First-principles data

cubic Ni<sub>2</sub>TaAl (space group Fm-3m, #225) by r²SCAN => density 10.34 g/cm³, energy above competing phases 13 meV/atom, cohesive energy 5.69 eV/atom, states at Fermi level 0.51 per eV per atom